Formula	Symmetry	Method	Enthalpy of formation [eV atom⁻¹]
AuAlS2	P6_3/mmc	DFT (r2SCAN)	-0.86
Sc4Ir7Ge6	Im-3m	DFT (r2SCAN)	-0.93